DFT results

- orthorhombic La2AgInS5 (space group Cmc2_1, No. 36): DFT-r2SCAN (remark: without LO-TO splitting) highest-frequency Γ mode without LO–TO splitting 328 cm^-1
- cubic Ti2WNi (space group Fm-3m, No. 225): DFT-HSE06 (remark: without LO-TO splitting) highest-frequency Γ mode without LO–TO splitting 281 cm^-1
- MgZn2In2Se6 (space group P1): DFT-HSE06 (remark: without LO-TO splitting) highest-frequency Γ mode without LO–TO splitting 312 cm^-1
- Ta5V (space group P4/mmm): HISS (remark: without LO-TO splitting) highest-frequency Γ mode without LO–TO splitting 234 cm^-1
- trigonal AlMoN2 (space group P-3m1, No. 164): PET-OMat-S (machine-learned potential) (remark: without LO-TO splitting) highest-frequency Γ mode without LO–TO splitting 724 cm^-1
- orthorhombic CoCl2·H2O (space group Pna2_1, No. 33): r2SCAN+U+rVV10 (remark: has imaginary modes; without LO-TO splitting) highest-frequency Γ mode without LO–TO splitting 3639 cm^-1
- CGeSi3 (space group Imm2): PET-OMat-S (machine-learned potential) (remark: without LO-TO splitting) highest-frequency Γ mode without LO–TO splitting 741 cm^-1
- monoclinic CaSb2F12 (space group C2, No. 5): r2SCAN+rVV10 (remark: without LO-TO splitting) highest-frequency Γ mode without LO–TO splitting 707 cm^-1
- Ge4Se3Te (space group Cmmm): SevenNet-l3i5 (machine-learned potential) (remark: without LO-TO splitting) highest-frequency Γ mode without LO–TO splitting 170 cm^-1
- rhombohedral CdY2SiO6 (space group R-3, No. 148): DFT-r2SCAN (remark: without LO-TO splitting) highest-frequency Γ mode without LO–TO splitting 738 cm^-1
- orthorhombic Cu3In2Bi (space group Amm2, No. 38): SevenNet-0 (machine-learned potential) (remark: without LO-TO splitting) highest-frequency Γ mode without LO–TO splitting 182 cm^-1
- tetragonal AgZn2AlTe4 (space group I-42m, No. 121): r2SCAN+rVV10 (remark: without LO-TO splitting) highest-frequency Γ mode without LO–TO splitting 317 cm^-1